Calculated properties

Formula & Space group & Functional & Remark & Result \\
\hline
ErRbSe3Zn & Cmcm & r²SCAN & - & cell volume (24 atoms) 681.4 Å³ \\
Ba3GeO & Imma & r²SCAN+rVV10 & - & cell volume (Z = 4) 608.8 Å³ \\
IrSbScTe5 & C2/m & r²SCAN+rVV10 & - & cell volume 3621 Å³; number of formula units Z 16; volume per atom 28.29 Å³ \\
CoS4Ta & P21/m & r²SCAN+rVV10 & - & cell volume (12 atoms) 219.8 Å³ \\
GdSb17As6TeS35 & P1 & r²SCAN+rVV10 & - & cell volume (Z = 1) 1482 Å³ \\
Hf2TaTe6 & C2/m & HSE06+D3(BJ) & - & cell volume 491.4 Å³; number of atoms in the cell 18 \\
ReV4 & R-3m & r²SCAN & - & cell volume (hexagonal axes, 15 atoms) 201.4 Å³ \\
barite-type barium selenate & - & HSE06+D3 & - & cell volume 370.3 Å³; number of atoms in the cell 24 \\
Al3As2P & P3m1 & GGA-PBE & - & cell volume (Z = 1) 135.7 Å³ \\
NiFe2F7 & C2 & r²SCAN+U & - & cell volume (Z = 4) 474.4 Å³ \\
CrSe3Th & Cmcm & GGA-PBEsol & - & cell volume (Z = 4) 432.0 Å³ \\
Cl4OPaTl & C2/m & r²SCAN+rVV10 & - & cell volume 368.6 Å³; number of formula units Z 2; volume per atom 26.33 Å³ \\
As4BGa3 & I-42m & r²SCAN & - & cell volume 322.2 Å³; number of atoms in the cell 16; volume per atom 20.14 Å³ \\
zinc phosphorus trisulfide & C2/m & AM05 & it relaxed far from the starting structure & cell volume 684.0 Å³; number of atoms in the cell 20 \\
AlTa & Pm-3m & GGA-PBE & - & cell volume (2 atoms) 33.55 Å³ \\
BaSr3MgSe5 & R3m & r²SCAN & - & cell volume (hexagonal axes, Z = 3) 891.0 Å³; volume per atom 29.70 Å³ \\
BiCl2LaO2 & Pmma & r²SCAN & - & cell volume (Z = 2) 232.6 Å³ \\
L12 Pd3Ti & - & r²SCAN & - & cell volume (4 atoms) 59.21 Å³ \\
BaO2Rb2 & Pbcn & r²SCAN & - & cell volume (20 atoms) 512.4 Å³ \\
BaSrTe2 & R-3m & PET-MAD-S 1.6 (machine-learned potential) & - & cell volume (hexagonal axes, 12 atoms) 485.5 Å³ \\
TiAlN2 & R3m & rev-vdW-DF2 & - & cell volume (hexagonal axes, Z = 3) 136.6 Å³ \\
Cd2P4PbSn & I-4 & PBEsol+D3 & - & cell volume 400.5 Å³; number of atoms in the cell 16 \\
Bi4PtTe3 & R3m & r²SCAN+rVV10 & - & cell volume (hexagonal axes) 745.9 Å³; number of atoms in the cell 24 \\
Bi2CsCuS4 & Cmc21 & GGA-PBE & - & cell volume 882.2 Å³; number of formula units Z 4; volume per atom 27.57 Å³ \\